| Crystal | Symmetry | Method | Remark | Result |
|---|---|---|---|---|
| BaMnSi2O6 | Fdd2 | r2SCAN+U | - | net magnetisation per formula unit 0.00 μB |
| Pb2Mn | I4/mcm, tetragonal | rev-vdW-DF2 | not the ground state | net moment 3.22 μB/formula unit |
| Mo2ZnO7 | R-3, rhombohedral | DFT (r2SCAN) | - | net magnetic moment 0.00 μB/formula unit |
| VCrBeO4 | Pnma, orthorhombic | DFT (r2SCAN) | - | net moment per formula unit 0.00 μB |